Simulation summary

La2TiNbO3N3 (#4)
functional: hybrid DFT (HSE06)
volume of the conventional unit cell (20 atoms): 254.0 Å³

LuOCl (#129)
functional: rev-vdW-DF2
volume of the conventional unit cell: 95.88 Å³
number of formula units Z: 2
volume per atom: 15.98 Å³

Ag5Ga4 (#139)
functional: DFT-PBEsol
volume of the conventional unit cell: 298.1 Å³
number of atoms in the cell: 18
volume per atom: 16.56 Å³

Hf2Rh3 (#139)
functional: DFT (r2SCAN)
volume of the conventional unit cell (Z = 2): 165.2 Å³
volume per atom: 16.52 Å³

cubic BaZrO3 (#221)
functional: DFT (r2SCAN)
volume of the conventional unit cell (5 atoms): 74.42 Å³

K2TlLaO4 (#10)
functional: DFT (r2SCAN)
volume of the conventional unit cell (Z = 1): 137.2 Å³

PtCoNiCuRu4 (I4mm)
functional: DFT-PBEsol
volume of the conventional unit cell (32 atoms): 404.1 Å³

ZrRh2Cu (#123)
functional: HSE12s
volume of the conventional unit cell: 58.50 Å³
number of formula units Z: 1
volume per atom: 14.63 Å³

bcc In
functional: DFT (r2SCAN)
volume of the conventional unit cell: 52.58 Å³
number of atoms in the cell: 2

BaCu2Si2O7 (Pnma)
functional: DFT (r2SCAN)
volume of the conventional unit cell: 625.0 Å³
number of atoms in the cell: 48

Cu3Au-type NbIr3
functional: DFT (LDA)
volume of the conventional unit cell (Z = 1): 58.32 Å³

half-Heusler LaPtBi
functional: PET-OMat-S (machine-learned potential)
volume of the conventional unit cell (Z = 4): 338.5 Å³